Computed values

At the r2SCAN level, IrSbP (P21/c) (at 600 K) shows a κ_L along a in a single 100 nm grain of 8.0 W/m·K, an intragrain lattice thermal conductivity along b for a grain size of 100 nm of 9.1 W/m·K and a κ_L along c in a single 100 nm grain of 8.6 W/m·K.
At the r2SCAN level, tetragonal AlMoHf6 (I4/mmm) shows a K_0 of 122 GPa.
According to r2SCAN, Mg2Ag2Zn5Al (P4/mbm) has an interband ε_2 at 3 eV of 8.0 and an interband ε_2 at 5 eV of 1.9.
At the r2SCAN+rVV10 level, the Sc (0001)/monolayer ZrNCl junction (remark: the sheet didn't stay whole) shows an unrelaxed work of adhesion of 1.934 J/m², an equilibrium interlayer distance d_eq of 2.302 Å, a work function Φ of the contact of 3.683 eV and a sheet-induced vacuum level shift of 0.602 eV.
At the Stillinger-Weber (force field) level, rhombohedral Zn4CdSe4Te (R3m) (+0.8% biaxial strain in the (11-20) plane) shows a lowest zone-center optical phonon frequency (negative if imaginary) of 37.33 cm^-1.
At the r2SCAN+rVV10 level, orthorhombic La2GeBi (Cmcm) shows an EFG tensor eigenvalue V_zz for Ge of -13.4 ×10²¹ V/m², a Ge-site field-gradient asymmetry parameter of 0.22, an absolute value of the nuclear quadrupole coupling constant of germanium of 63.5 MHz, a highest ν_NQR(Ge) of 10.5 MHz, an EFG tensor eigenvalue V_zz for Bi of -1.83 ×10²¹ V/m² and a Bi-site field-gradient asymmetry parameter of 0.19.
According to r2SCAN + SOC, NASICON-type PbTi4P6O24 has a VB spin splitting of 0.00 meV, a linear spin-splitting coefficient for holes of 0.00 eV Å, a conduction band spin-splitting energy of 0.00 meV and a linear spin-splitting coefficient of the conduction band of 0.00 eV Å.
At the r2SCAN level, Ba2PdGe3 (Fmmm) shows a per-atom electron population of the occupied Ge(4p) states of 3.2 and a normalized first moment of the occupied Ge 4p projected density of states about E_F of -2.34 eV.
At the r2SCAN+rVV10 with HSE06 band edges level, a film of GaN (11-20) [P63mc] on Ge2ON2 (110) [Cmc21] shows a VBM of GaN relative to Ge2ON2 of 1.10 eV and a CBM of GaN relative to Ge2ON2 of -0.163 eV.
According to r2SCAN, hexagonal OsSc6Te2 (P-62m) has a per-atom electron population of the occupied Te(5p) states of 4.6 and a normalized first moment of the occupied Te 5p projected density of states about E_F of -4.68 eV.
At the r2SCAN level, monoclinic Mg2CaF6 (C2/m) (at 300 K) shows a third-order force as a percentage of the second-order force for classical thermal displacements of 19, a percent of heat-carrying phonon scattering due to four-phonon processes of 13 and a tunnelling contribution as a percentage of thermal conductivity of 11.
According to PBEsol, rhombohedral Sc6TeO12 (R-3) (at 12 GPa) has a cell volume per atom of 10.6 Å³ per atom.
At the HSE06 level, triclinic Mo4Co5Na2O16Cl4 (P-1) shows a maximum absolute site-projected moment within Co spheres of 2.60 μB.
According to r2SCAN, a small electron polaron in olivine-type Al2MgS4 (remark: no self-trapped carrier was found) has an E_trap of 0.00 eV.
According to r2SCAN+U, monoclinic VInFeF6 (C2) has an average partial charge on iron by Bader partitioning of 1.59 e, an average partial charge on indium by Bader partitioning of 1.00 e, an average partial charge on vanadium by Bader partitioning of 2.11 e and an average partial charge on fluorine by Bader partitioning of -0.78 e.
At the r2SCAN+SOC level, NiAs-type ScTe (-1.5% uniaxial strain along [11-20]) shows a cell volume per atom of 25.5 Å³ per atom.
According to r2SCAN, orthorhombic Mo5W6Zr (Immm) has an EFG tensor eigenvalue V_zz for Zr of -1.42 ×10²¹ V/m², a Zr-site field-gradient asymmetry parameter of 0.72, an absolute value of the nuclear quadrupole coupling constant of zirconium of 6.05 MHz and a highest ν_NQR(Zr) of 1.68 MHz.
According to r2SCAN+rVV10, the SiO2 (001) [P41212]/Ge (111) [Fd-3m] interface, fit 2 has an interface separation energy of 1.54 J/m², a shortest interatomic distance across the interface of 1.77 Å and an interface dipole barrier of 4.06 eV.
According to r2SCAN, GePN3 (P21) (at 600 K) has a lattice thermal conductivity κ_L of 24 W/m·K, a phonon thermal conductivity of the isotopically pure crystal of 24 W/m·K, a κ_ph with boundary scattering for 100 nm grains of 11 W/m·K, a lattice heat diffusivity of 8.2 mm²/s, an isochoric volumetric heat capacity of 2.90 MJ/(m³ K) and a heat-capacity-weighted relative anharmonic linewidth (% of phonon frequency) of 1.3.
According to r2SCAN shifted to the HSE06 gap + SOC, tetragonal CdPb4Te5 (I4/mmm) has a computed absorption onset energy minus bandgap of 0.10 eV, a lowest photon energy with direct absorption coefficient α_dir ≥ 10 μm⁻¹ of 1.00 eV, an absorption coefficient at 589 nm from direct transitions of 94 per μm and an ideal solar conversion efficiency of a 0.5 micron thick PV cell without phonon-assisted absorption of 11.6 %.
According to r2SCAN+U, CsMgCrF6 (P312) has a ΔE to next VB (same spin) of 0.00 eV and an energy offset to the valence-band maximum of the other spin channel of 2.21 eV.
According to rVV10, cinnabar-type HgO (+1.6% uniaxial strain along [0001]) (remark: without LO-TO splitting) has a highest-frequency Γ mode without LO–TO splitting of 531 cm^-1.
According to r2SCAN, orthorhombic Pd4La2SrGe4 (Immm) has a R at λ = 450 nm of 35 %, a R at λ = 550 nm of 40 %, a R at λ = 633 nm of 49 % and a R at λ = 650 nm of 49 %.
At the r2SCAN level, monoclinic NaNO (P21/c) shows a C11 of 106 GPa, a C12 of 38.3 GPa, a C13 of 24.3 GPa, a C22 of 78.4 GPa, a C23 of 28.2 GPa and a C33 of 58.0 GPa.